DFT results

Compound  Symmetry  Functional  Maximum clamped Pockels coefficient r^S [pm/V]  n³r^S/ε in the optimum orientation (ε ∥ applied field) [pm/V]  max. n³r^S [pm/V]
chalcopyrite BeSnAs2  I-42d  at 0 K, r2SCAN  1.38  4.19  55.3